Simulation summary

Q: What does DFT-r2SCAN give for NaYPd6O8 (Pm-3)?
A: The interband contribution to ε2 at 3 eV is 9.8 and the interband contribution to ε2 at 5 eV is 3.0.

Task: estimate the r2SCAN+rVV10 result for the (20-3) surface of Y2I2Cl (C2/m).
Answer: specific surface energy 0.15 J m-2

Task: estimate the r2SCAN+rVV10 result for ZnB₂C₈N₈ (P3̄m1, no. 164).
Answer: rms vibrational amplitude of zinc along a single axis at T = 0 K 0.051 Å, rms vibrational amplitude of boron along a single axis at T = 0 K 0.062 Å, rms vibrational amplitude of carbon along a single axis at T = 0 K 0.071 Å and rms vibrational amplitude of nitrogen along a single axis at T = 0 K 0.083 Å

Q: What does r2SCAN+rVV10 shifted to the HSE06 gap give for C₂₄H₄₀O₂ (P1̄, no. 2)?
A: The 589 nm refractive index along an indicatrix axis inclined at 41° to a is 1.60, the index of refraction at 49° to the b-axis for a wavelength of 589 nm is 1.63 and the refractive index (589 nm, 25° from c) is 1.73.